First-principles data

Compound	Space group	Method	Mean Bader basin volume (In) [Å³]	Mean Bader basin volume (Ir) [Å³]	Mean Bader basin volume (O) [Å³]
In2IrO6	Pnnm	r²SCAN	12.1	10.6	14.1